Crystal  Symmetry  Functional  Remark  Total magnetic moment [μB/formula unit]
Ag₂Ba₂La  Cmmm  DFT (r2SCAN)  -  0.00
Ca₃Sn  Pnma  DFT (r2SCAN)  -  0.00
Br₆CsSc₂  C2/m  r2SCAN+rVV10  -  0.00
Ag3VO4  P212121  DFT (r2SCAN)  -  0.00
CuHg₂InSe₄  Cm  hybrid DFT (HSE06)  -  0.00
CuLi₅Si₂  P-4m2  DFT (r2SCAN)  -  0.00
O₃SmTm  Pnma  PBE0  4f moments left out  0.00
BiCl₆Cs₂K  P2₁/c  r2SCAN+rVV10  -  0.00
ScMnPd6  P4/mmm  DFT (LDA)  other calculations of this phase find no net moment  3.89
Fe₃SiY₂  P6₃/mmc  DFT (r2SCAN)  other calculations of this phase find no net moment  5.94
CdCeN₂  P3m1  DFT (r2SCAN)  -  0.00
HfO₈Ti₂W  P2  revPBE  another spin order may be lower  1.49
clinopyroxene Ge₂NaO₆V  -  r2SCAN+U  -  0.00
AgAsS₄Si  P2₁  DFT (r2SCAN)  -  0.00
Hf2N2Se  P-3m1  DFT (r2SCAN)  -  0.00
Ba3Fe2O5  Immm  r2SCAN+U  -  0.00
FeNi₃  P6₃/mmc  PBEsol+SOC  -  4.62
DyCu2Ge2  I4/mmm  DFT (r2SCAN)  4f moments left out  0.00
CuO₇P₂Zn  C2  DFT (r2SCAN)  -  0.00
EuN₅U₄  R-3m  DFT (r2SCAN)  -  0.00
B₄Co₄GdZr  P4/mmm  DFT (r2SCAN)  -  0.00
BaLa₂O₅Zn  I4/mcm  DFT (r2SCAN)  -  0.00
Co₃Ga₂Sr  P6/mmm  DFT (r2SCAN)  -  3.53
CsDySe₂  R-3m  PBEsol+U+SOC  other calculations of this phase find no net moment  4.90